Simulation summary

Calculations on In5Al3N4P4 [P3m1] with PET-OMAD-S+D3(BJ) (machine-learned potential) yield a volume of the unit cell (16 atoms) of 285.0 Å³.